First-principles data

compound	theory	remark	density of states within about 0.4 eV of the Fermi level [states/eV per atom]
B1 CTa	DFT (r2SCAN)	doubtful	0.297